TiZrPb₂O₆ (No. 160) / r2SCAN with spin–orbit coupling / valence spin splitting 11 meV / valence spin splitting coefficient α 0.36 eV Å / conduction spin splitting 0.00 meV